Within hybrid DFT (HSE06), the (010) surface of Rb2TiBr4I2 (C2/m) (11.2 Å film) is found to have an average nearest-neighbor distance of 2.818 Å, a z_max − z_min of the slab's atomic positions of 11.25 Å and a shortest interatomic distance of 2.455 Å.

Within DFT-PBEsol, the (10-10) surface of In2AlAs3 (P-3m1) (10.2 Å film) is found to have an average nearest-neighbor distance of 2.621 Å, a z_max − z_min of the slab's atomic positions of 9.407 Å and a shortest interatomic distance of 2.447 Å.